DFT results

Calculations on beryllium zinc cadmium telluride (BeZnCdTe$_{3}$) [Cc] with DFT (PBEsol) yield a lowest zone-center optical phonon frequency (negative if imaginary) of 40.04 cm⁻¹. Calculations on LaEu3Fe4C4 [I4mm] with DFT (PBEsol) yield a lowest zone-center optical phonon frequency (negative if imaginary) of 62.57 cm⁻¹. Calculations on calcium indium lead bromide (CaIn$_{2}$PbBr$_{6}$) [R3] (+3% axial strain along [0001] at fixed cross-section) with DFT (r2SCAN) yield a lowest zone-center optical phonon frequency (negative if imaginary) of 31.34 cm⁻¹, an average high-frequency dielectric constant of 3.883, a zero-frequency electronic refractive index (directional average) of 1.970 and an optical anisotropy Δn (n$_{e}$ − n$_{o}$) of -0.020. Calculations on intermetallic SrTiPt$_{2}$Ga [I$\bar{4}$m2] ((001) in-plane biaxial strain of -1.5%) with HISS yield a lowest zone-center optical phonon frequency (negative if imaginary) of 94.40 cm⁻¹.